DFT results

With DFT-r2SCAN, we obtain for CoGeMg in P4/nmm (remark: With all its spins parallel, the crystal lies 0.62 meV per spin above this order in r2SCAN, which is far less than in the model. So its spins don't follow the model, and none of these values can be relied on) a mean sphere-integrated spin moment per Co atom of 0.41 Bohr magnetons.